First-principles data

formula & theory & result \\
\hline
Ca₄As₂O(001)/CaF₂(111) heterointerface & r²SCAN+rVV10 with HSE06 band edges & valence-band offset (Ca₄As₂O minus CaF₂) 6.14 eV; conduction-band offset (Ca₄As₂O minus CaF₂) -1.50 eV \\
BaZnO₂(101̄0)/BaTiSi₃O₉(0001) heterointerface & r²SCAN+rVV10 with HSE06 band edges & valence-band offset (BaZnO₂ minus BaTiSi₃O₉) 0.93 eV; conduction-band offset (BaZnO₂ minus BaTiSi₃O₉) -0.16 eV \\